DFT results

chalcopyrite lithium aluminum ditelluride
functional: diffusion Monte Carlo on cohesion (with LDA's fixed nodes, against r2SCAN+rVV10)
diffusion Monte Carlo correction to the cohesive energy: -0.01 eV per atom

ScBO3 (scandium orthoborate) (Cmcm, #63)
functional: diffusion Monte Carlo on cohesion (with LDA's fixed nodes, against r2SCAN)
diffusion Monte Carlo correction to the cohesive energy: -0.07 eV per atom

K3SbS3 (potassium trithioantimonate(III)) (P213, #198)
functional: diffusion Monte Carlo on cohesion (with LDA's fixed nodes, against r2SCAN+rVV10)
diffusion Monte Carlo correction to the cohesive energy: -0.07 eV per atom